With LDA, we obtain for Zr3CdC (space group Cmcm) a density of states within about 0.2 eV of the Fermi energy of 0.773 states/eV per atom.
With HSE06, we obtain for a (1 1 0)-oriented Sc4SrZn5 surface (space group P4/mmm) (t_film = 9.6 Å) a density of states within about 0.2 eV of the Fermi energy of 0.738 states/eV per atom.
With HSE06, we obtain for IrRuSi2Y (space group I-4m2) a density of states within about 0.2 eV of the Fermi energy of 0.260 states/eV per atom.
With HSEsol, we obtain for the (10-10) surface of BaCu2Al (space group P63/mmc) (7.4 Å film) a density of states within about 0.2 eV of the Fermi energy of 0.446 states/eV per atom.
Calculations on a (1 1 0)-oriented Au2MoNi surface (space group P4mm) (t_film = 5.8 Å) with r2SCAN yield a density of states within about 0.2 eV of the Fermi energy of 0.933 states/eV per atom.
Calculations on Hf3Si2 (space group P4/mbm) (-1% biaxial strain parallel to (001)) with LDA yield a density of states within about 0.2 eV of the Fermi energy of 0.715 states/eV per atom.
With optPBE-vdW, we obtain for Ga3AsBi2 (space group P3m1) (on the lattice of Ga3AsSb2) a density of states within about 0.2 eV of the Fermi energy of 0.116 states/eV per atom.
With r2SCAN+D4, we obtain for MgCuZn2 (space group Cmmm) (on the lattice of MgAgZn2) a density of states within about 0.2 eV of the Fermi energy of 0.286 states/eV per atom and an average v_F of 10.75 10⁵ m/s.
Calculations on As2PbSn (space group R3m) ([11-20]–[1-100] shear strain: +3.6%) with LDA yield a density of states within about 0.2 eV of the Fermi energy of 0.484 states/eV per atom and an average v_F of 7.581 10⁵ m/s.
With PBEsol, we obtain for In6K (space group Pm-3m) a density of states within about 0.2 eV of the Fermi energy of 0.434 states/eV per atom, an elastic stiffness c11 of 49.38 GPa, an elastic stiffness c12 of 5.54 GPa and an elastic stiffness c44 of -2.19 GPa.
With BEEF-vdW, we obtain for HfIn3Pt3Zr2 (space group Amm2) a density of states within about 0.2 eV of the Fermi energy of 0.440 states/eV per atom.
With r2SCAN, we obtain for GeSiTa (space group P4/mmm) a density of states within about 0.2 eV of the Fermi energy of 0.253 states/eV per atom, a Drude plasma energy ħω_p averaged over directions of 5.605 eV, a bare in-plane plasma frequency ω_p,ab of 6.015 eV, a c-axis Drude plasma frequency of 4.678 eV, a ρ_0λ averaged over transport directions of 13.70 10⁻¹⁶ Ω m² and a ρλ perpendicular to the c-axis of 12.17 10⁻¹⁶ Ω m².